| Formula | Symmetry | Theory | Result |
|---|---|---|---|
| cubic AlPuO$_3$ | Pm$\bar{3}$m | r²SCAN shifted to the HSE06 gap | photon energy at which the direct absorption coefficient reaches 10 μm⁻¹ 2.86 eV; α$_{dir}$(589 nm) 0.00 per μm; photovoltaic efficiency limit of a 0.5 μm film from direct optical transitions 6.3 % |
| Na6FeF8 | Immm | r²SCAN+U shifted to the HSE06 gap | photon energy at which the direct absorption coefficient reaches 10 μm⁻¹ 8.07 eV; α$_{dir}$(589 nm) 0.00 per μm; photovoltaic efficiency limit of a 0.5 μm film from direct optical transitions 0.0 % |
| rock salt MgSe | - | r²SCAN shifted to the HSE06 gap | photon energy at which the direct absorption coefficient reaches 10 μm⁻¹ 4.39 eV; α$_{dir}$(589 nm) 0.00 per μm; photovoltaic efficiency limit of a 0.5 μm film from direct optical transitions 0.7 % |
| cubic Li$_4$RhF$_7$ | F$\bar{4}$3m | r²SCAN shifted to the HSE06 gap | photon energy at which the direct absorption coefficient reaches 10 μm⁻¹ 7.66 eV; α$_{dir}$(589 nm) 0.00 per μm; photovoltaic efficiency limit of a 0.5 μm film from direct optical transitions 0.0 % |
| triclinic Ra$_2$Po$_3$ | P$\bar{1}$ | r²SCAN+rVV10 shifted to the HSE06 gap | photon energy at which the direct absorption coefficient reaches 10 μm⁻¹ 1.53 eV; photovoltaic efficiency limit of a 0.5 μm film from direct optical transitions 24.9 % |
| cubic Na$_3$Li$_3$Sc$_2$F$_{12}$ | Ia$\bar{3}$d | r²SCAN shifted to the HSE06 gap | photon energy at which the direct absorption coefficient reaches 10 μm⁻¹ 9.63 eV; α$_{dir}$(589 nm) 0.00 per μm; photovoltaic efficiency limit of a 0.5 μm film from direct optical transitions 0.0 % |
| cubic Na$_6$VBr$_6$Cl$_2$ | Fm$\bar{3}$m | r²SCAN+U+rVV10 shifted to the HSE06 gap | photon energy at which the direct absorption coefficient reaches 10 μm⁻¹ 6.24 eV; α$_{dir}$(589 nm) 0.00 per μm; photovoltaic efficiency limit of a 0.5 μm film from direct optical transitions 0.0 % |
| monoclinic Cm$_4$Po$_3$S$_4$ | C2/m | r²SCAN+rVV10 shifted to the HSE06 gap | photon energy at which the direct absorption coefficient reaches 10 μm⁻¹ 1.83 eV; photovoltaic efficiency limit of a 0.5 μm film from direct optical transitions 28.7 % |